DFT results

1. B1 TiC, Se as a dilute alloying solute: DFT (r2SCAN) heat of solution of Se on C's site 0.58 eV, heat of solution of Se on C's site at saturation 2.48 eV, change of volume by one atom of Se on C's site 13.6 Å³